We ran the Bethe-Salpeter equation (on r²SCAN's bands) on lead metatantalate (PbTa2O6) [P-31m] and found that its BSE-calculated electron–hole binding energy of the lowest-lying spin-singlet exciton is 0.361 eV and its singlet–triplet exchange splitting of the lowest exciton is 31.8 meV. We ran the Bethe-Salpeter equation (on r²SCAN's bands) on NaTl2F3 [I4/mmm] and found that its BSE-calculated electron–hole binding energy of the lowest-lying spin-singlet exciton is 0.580 eV, its splitting between the lowest singlet and the lowest bright exciton is 0.000 meV, its first bright exciton's total oscillator strength is 7.47 per nm³ and its oscillator strength of the first bright exciton along its strongest polarization direction is 11.2 per nm³. We ran the Bethe-Salpeter equation (on r²SCAN's bands) on Hg3Ga2S2Br4 [P-1] and found that its BSE-calculated electron–hole binding energy of the lowest-lying spin-singlet exciton is 0.473 eV, its splitting between the lowest singlet and the lowest bright exciton is 0.000 meV, its energy spacing from the lowest singlet exciton (S_1) to the first nondark one is 0.000 meV, its first bright exciton's total oscillator strength is 6.95 per nm³, its oscillator strength of the first bright exciton along its strongest polarization direction is 20.9 per nm³ and its singlet–triplet exchange splitting of the lowest exciton is 543.0 meV. When mercurous tungstate (Hg2WO4) [I222] is calculated with the Bethe-Salpeter equation (on r²SCAN's bands), the BSE-calculated electron–hole binding energy of the lowest-lying spin-singlet exciton is 0.341 eV and the singlet–triplet exchange splitting of the lowest exciton is 411.0 meV.